Computed values

Formula & Symmetry & Case & Method & Remark & Result \\
\hline
Tl3Pd on amorphous Al2O3 & - & - & r²SCAN with HSE06 band edges & a learned potential made the glass; doubtful & p-type SBH 4.547 eV \\
MnGaF5·2H2O & Imma & - & r²SCAN+U & - & phonon cutoff frequency 3687 1/cm; frequency of the uppermost LO branch as q → 0 3687 1/cm; arithmetic mean of the phonon frequencies 723 1/cm; Debye characteristic temperature from the first moment of the phonon spectrum 1386 K; largest frequency gap in the phonon band structure 1873 1/cm; zero-point energy correction 134.4 meV/atom \\
InSnTe & #166 & - & r²SCAN + SOC & The undoped crystal's own electrons and holes change the coefficient by 10 μV/K or more up to 10¹⁸ per cm³ at 300 K, up to 10¹⁹ at 600 K and up to 10¹⁹ at 900 K, and the second set's often at heavier doping and lower temperature too. Those values, of which some even have their sign reversed, hang on the gap, and on giving electrons and holes the same relaxation time. r2SCAN usually makes a gap too narrow. HSE06 gives these bands a gap of 0.20 eV & thermoelectric power of the undoped crystal parallel to the a axis at room temperature -62 μV/K; thermoelectric power of the undoped crystal parallel to the a axis at 600 K -39 μV/K; thermoelectric power of the undoped crystal parallel to the a axis at 900 K -68 μV/K; Seebeck coefficient S$_{c}$ of the undoped material at room temperature -36 μV/K; Seebeck coefficient S$_{c}$ of the undoped material at 600 K -55 μV/K; Seebeck coefficient S$_{c}$ of the undoped material at 900 K -76 μV/K \\
K$_{2}$InH$_{5}$ & #123 & - & HSE & - & theoretical bandgap energy 2.16 eV \\
Ba(SCN)Cl & #11 & - & r²SCAN & - & zz component of the Ba electric-field-gradient tensor in its principal axis system -5.51 ×10²¹ V/m²; electric field gradient asymmetry η at the barium nucleus 0.69; absolute value of the nuclear quadrupole coupling constant of barium 31.4 MHz; highest nuclear quadrupole resonance frequency of barium 16.9 MHz; zz component of the C electric-field-gradient tensor in its principal axis system -3.55 ×10²¹ V/m²; electric field gradient asymmetry η at the carbon nucleus 0.19 \\
melt-quenched amorphous Zn$_{20}$Sn$_{20}$O$_{60}$ (at.%) & - & hydrogen atom occupying an oxygen site & HSE & this method failed its lab check; a learned potential made the glass; often metastable & σ of ε(+1/-1) − E$_{VBM}$ over sites 0.27 eV \\
Hf$_{5}$ZnSb$_{3}$ & #193 & - & PBEsol + SOC & - & intrinsic resistivity at 300 K 67.0 μΩ·cm \\
CoIr2In3 & P-3m1 & - & PBEsol+SOC & - & mean density of states in a window of roughly ±0.2 eV centred on E$_{F}$ 0.488 states/eV per atom; largest local spin magnetic moment μ$_{spin}$ 0.748 μB; largest magnitude of the atomic orbital moment μ$_{L}$ 0.043 μB \\